When rhombohedral Be2TiGeO6 (space group R3) is calculated with DFT (PBE), the unit cell volume (hexagonal axes) is 297.7 Å³ and the number of formula units Z is 3. When rhombohedral ordered Sc0.5Ga0.5N (space group R-3m) is calculated with SevenNet-l3i5 (machine-learned potential), the unit cell volume (hexagonal axes) is 256.7 Å³ and the number of atoms in the cell is 24. When cubic AgCuNiSn (space group F-43m) is calculated with DFT (PBE), the unit cell volume (16 atoms) is 249.7 Å³. When Na2Ga2SeS2 (space group C2/m) is calculated with r2SCAN meta-GGA, the unit cell volume (28 atoms) is 623.6 Å³. We ran r2SCAN+rVV10 on hexagonal ScNi3B2 (space group P6/mmm) and found that its unit cell volume is 61.39 Å³ and its number of atoms in the cell is 6. When PuGe3 (space group Pm-3m) is calculated with r2SCAN meta-GGA (remark: not the ground state), the unit cell volume (Z = 1) is 76.96 Å³ and the volume per atom is 19.24 Å³. When orthorhombic La3U2Pt2In4 (space group Pbam) is calculated with r2SCAN meta-GGA, the unit cell volume is 589.8 Å³ and the number of formula units Z is 2. When cubic Rb4MgPu3O12 (space group Im-3m) is calculated with r2SCAN meta-GGA, the unit cell volume is 608.4 Å³ and the number of formula units Z is 2. We ran r2SCAN meta-GGA on tetragonal Na2Ca2F7 (space group P-4m2) and found that its unit cell volume is 150.3 Å³, its number of formula units Z is 1 and its volume per atom is 13.66 Å³. We ran DFT-LDA on cubic Pb2MgIrO6 (space group Fm-3m) and found that its unit cell volume (40 atoms) is 480.7 Å³. We ran AM05 on orthorhombic SrAg2SnS4 (space group I222) and found that its unit cell volume is 381.1 Å³ and its number of atoms in the cell is 16. We ran rVV10 on monoclinic Zr3TaSe8 (space group C2/m) and found that its unit cell volume (24 atoms) is 617.9 Å³. We ran MACE-MPA-0+D3(BJ) (machine-learned potential) on orthorhombic sodium sulphide (Na2S) (space group Pnma) and found that its unit cell volume (12 atoms) is 244.7 Å³. When trigonal GaAlSeS (space group P-3m1) is calculated with r2SCAN+D3(BJ), the unit cell volume is 185.3 Å³ and the number of formula units Z is 2. When HfZr2N3 (space group P-3m1) is calculated with DFT (PBE), the unit cell volume is 72.26 Å³ and the number of formula units Z is 1. When orthorhombic CaIrO4 (space group Pbcn) is calculated with r2SCAN meta-GGA, the unit cell volume is 324.2 Å³ and the number of atoms in the cell is 24. We ran r2SCAN+rVV10 on NaAc3GeTe3 (space group I4132) and found that its unit cell volume (64 atoms) is 2322 Å³. We ran r2SCAN+rVV10 on triclinic ZnInGaTeS3 (space group P1) and found that its unit cell volume (Z = 1) is 173.4 Å³. We ran r2SCANh on Cs2PdSe8 (space group I41/acd) and found that its unit cell volume (88 atoms) is 3036 Å³. When BaCaCu2Si2 (space group P-3m1) is calculated with AM05, the unit cell volume (6 atoms) is 130.9 Å³. We ran HSE06 hybrid DFT on tetragonal LaPt2Ga2 (space group P4/nmm) and found that its unit cell volume (Z = 2) is 194.2 Å³ and its volume per atom is 19.42 Å³. When tetragonal AuUSe (space group P4/nmm) is calculated with DFT (PBE), the unit cell volume is 137.1 Å³ and the number of atoms in the cell is 6. We ran rVV10 on monoclinic Ti2MnSe3S3 (space group Cm) and found that its unit cell volume (Z = 2) is 371.0 Å³ and its volume per atom is 20.61 Å³. When Sr3MgNb2O9 (space group P-3m1) is calculated with SevenNet-l3i5 (machine-learned potential), the unit cell volume (Z = 1) is 200.5 Å³ and the volume per atom is 13.37 Å³. We ran r2SCAN meta-GGA on cubic HfMnCo4 (space group F-43m) and found that its unit cell volume (24 atoms) is 307.9 Å³. When trigonal In4Se3S (space group P3m1) is calculated with SevenNet-0+D3(BJ) (machine-learned potential), the unit cell volume is 231.4 Å³ and the number of formula units Z is 1. We ran optB86b-vdW on monoclinic CoAgCu2 (space group P2/m) and found that its unit cell volume is 51.40 Å³ and its number of atoms in the cell is 4. We ran PET-MAD-S 1.6 (machine-learned potential) on rhombohedral ordered Al2As0.75P0.25Bi (space group R3m) and found that its unit cell volume (hexagonal axes, 48 atoms) is 1298 Å³. When tetragonal V3Ta2Al (space group P4/mmm) is calculated with DFT (PBEsol), the unit cell volume (Z = 1) is 89.64 Å³. We ran r2SCAN+rVV10 on tetragonal KIrAs (space group P4/nmm) and found that its unit cell volume is 167.3 Å³, its number of atoms in the cell is 6 and its volume per atom is 27.88 Å³. We ran HISS on tetragonal Mg2HfPb (space group P4/mmm) and found that its unit cell volume (Z = 1) is 86.41 Å³ and its volume per atom is 21.60 Å³. When orthorhombic NbWAlCu (space group Pmm2) is calculated with DFT (PBEsol), the unit cell volume (Z = 1) is 59.82 Å³.